monoclinic In2V2O7 in C2/m, #12; hybrid DFT (HSE06); theoretical energy gap 2.24 eV
orthorhombic YPTe in Pnma, #62; hybrid DFT (HSE06); theoretical energy gap 0.16 eV
monoclinic Pb5Si3 in Cm, #8; r2SCAN+SOC; theoretical energy gap 0.00 eV
monoclinic Ca2Zr3O8 in C2/m, #12, (100) surface plane, 5.2 Å film; hybrid DFT (HSE06); theoretical energy gap 4.49 eV
wurtzite-stannite MnCu2SiS4; DD-r2SCANH; theoretical energy gap 2.46 eV
orthorhombic TlCeZnSe3 in Cmcm, #63; r2SCAN+rVV10; theoretical energy gap 1.00 eV
triclinic FrSbO(OH)4 in P-1, #2; hybrid DFT (HSE06); theoretical energy gap 5.25 eV
MgInGaTe2Se2 in R3m; r2SCAN+rVV10; theoretical energy gap 0.00 eV